Simulation summary

| compound | space group | theory | plasma frequency ωp [eV] | RMS Fermi velocity [×10⁵ m/s] | ρ0λ product [×10⁻¹⁶ Ω m²] | minimum plasma energy ħω_p [eV] | highest plasma frequency ωp in any direction [eV] | resistivity–mean free path product along the best axis [×10⁻¹⁶ Ω m²] |
|---|---|---|---|---|---|---|---|---|
| UNpIr6 intermetallic | P4/mmm | DFT-r2SCAN | 4.34 | 4.67 | 13.1 | 4.05 | 4.48 | 12.1 |
| MgNbRu2 intermetallic | P4/mmm | DFT-r2SCAN | 5.15 | 5.99 | 11.8 | 4.14 | 5.59 | 10.3 |
| calcium lanthanum yttrium telluride (Ca3La2YTe6) | C2/m | r2SCAN+rVV10 | 3.06 | 5.04 | 28.0 | 2.58 | 3.35 | 24.3 |
| HfPd6Zn intermetallic | P4/mmm | DFT-r2SCAN | 4.17 | 4.05 | 13.7 | 4.03 | 4.42 | 11.2 |
| Hf4Zn2CN | P-3m1 | DFT-r2SCAN | 4.17 | 4.83 | 14.5 | 1.83 | 4.94 | 10.6 |
| scandium rhodium silicide (ScRh6Si4) | P-6m2 | DFT-r2SCAN | 3.18 | 4.01 | 21.5 | 2.94 | 3.61 | 17.7 |
| yttrium palladium telluride (Y2PdTe) | R3m | r2SCAN+rVV10 | 2.32 | 4.28 | 41.2 | 2.18 | 2.39 | 37.9 |
| Cu2BS3 | Cc | DFT-r2SCAN | 2.23 | 2.28 | 25.2 | 1.87 | 2.50 | 19.9 |